We ran r2SCAN meta-GGA on Mg6AgAu5 in Cmmm, orthorhombic and found that its D(EF) with spin-orbit interaction is 0.27 per eV per atom.

We ran HSE06 hybrid DFT on a random alloy of ZnGeAs1.25P0.75 in I-42d and found that its energy gap to the conduction band edge at the zone-boundary point k = (0.5, 0.5, 0) is 1.54 eV and its energy gap Eg from the VBM to the CB valley at k ≈ (0.14, 0, 1) is 1.61 eV.

When In2SeS2 in I41md is calculated with HSEsol, the ΔEf is -0.64 eV per atom.

When a substitutional As impurity at the Sb site (AsSb) (site 1 of 3) in In2Al2PSb3 in P1, triclinic (site fraction 1/12) is calculated with SevenNet-l3i5 (machine-learned potential), the substitution energy E_sub is -0.34 eV.

We ran r2SCAN meta-GGA on BaNi2Zn9 in I41/amd, tetragonal and found that its electric field gradient (EFG) Vzz at barium nuclei is 0.80 ×10²¹ V/m², its asymmetry parameter η of the Ba EFG tensor is 0.00, its size of the Ba NMR quadrupolar coupling CQ is 4.55 MHz, its position of the highest-frequency peak in the barium NQR spectrum is 2.27 MHz, its electric field gradient (EFG) Vzz at nickel nuclei is 2.66 ×10²¹ V/m² and its asymmetry parameter η of the Ni EFG tensor is 0.23.

We ran r2SCAN meta-GGA on Y6GeAs5 in C2/m, monoclinic and found that its electric field gradient (EFG) Vzz at germanium nuclei is 1.67 ×10²¹ V/m², its asymmetry parameter η of the Ge EFG tensor is 0.11, its size of the Ge NMR quadrupolar coupling CQ is 7.93 MHz and its position of the highest-frequency peak in the germanium NQR spectrum is 1.32 MHz.

When Y5Sn3C in P63/mcm, hexagonal is calculated with r2SCAN meta-GGA, the occupied C 2p band center relative to the Fermi level is -1.79 eV.

When Zr substituting for Hf (site 2 of 3) in Hf3Ta2NbC6 in P3m1 (1 in 9) is calculated with r2SCAN meta-GGA, the lattice constant a is 3.220 Å, the cell length c is 15.78 Å, the average distance from the dopant site to its 6 nearest neighbors is 2.318 Å and the per-atom volume change ΔV/V0 is 0.252 %.

We ran r2SCAN meta-GGA on MnAl6C5 in P2/c, monoclinic and found that its V/N is 11.4 Å³ per atom.

We ran r2SCAN+rVV10 on Rb3Nd2AcSe6 in C2/m and found that its distance between the nearest neodymium and selenium atoms is 2.99 Å, its distance between the nearest actinium and selenium atoms is 3.10 Å and its distance between the nearest rubidium and selenium atoms is 3.39 Å.

We ran r2SCAN meta-GGA on Ca2ZrN2 in P-3m1, trigonal and found that its λep⟨(ħω)²⟩ in r²SCAN, including any correction for spin–orbit coupling is 401 meV² and its α²F-weighted log-average phonon energy from r2SCAN, including any correction for SOC is 32.6 meV.

We ran r2SCAN+rVV10 on P63/mmc La(0001) on P21/c Ag2SiS3(10-1) (remark: this method failed a lab check: work of separation) and found that its ideal work of separation is 2.08 J/m^2.

We ran r2SCAN meta-GGA on BaSrSn in Pnma and found that its root mean square displacement (RMSD) of Ba along the crystallographic a axis at 298 K is 0.214 Å, its rms displacement of Ba along the b axis at 298 K is 0.129 Å, its 298 K rms displacement ⟨u_c²⟩^(1/2) of barium atoms is 0.123 Å, its root mean square displacement (RMSD) of Sr along the crystallographic a axis at 298 K is 0.138 Å, its rms displacement of Sr along the b axis at 298 K is 0.189 Å and its 298 K rms displacement ⟨u_c²⟩^(1/2) of strontium atoms is 0.166 Å.

We ran OFR2 on Al2Y in I4/mmm, tetragonal (cell parameters taken from Mg2Y) and found that its N(E) within ~0.2 eV of EF is 0.884 states/eV per atom and its average electron speed at the Fermi level is 5.122 10⁵ m/s.

When a Ta3B4/β-Ga2O3(001) stack is calculated with r2SCAN with HSE06 band edges (remark: this method failed its lab check), the Schottky barrier to the conduction band is -0.04 eV and the Schottky barrier to the valence band is 4.23 eV.

We ran r2SCAN meta-GGA on RuIrGa2 in P4/mmm and found that its real relative permittivity (n² − k²) at 633 nm is 2.7 and its imaginary relative permittivity (2nk) at 633 nm is 11.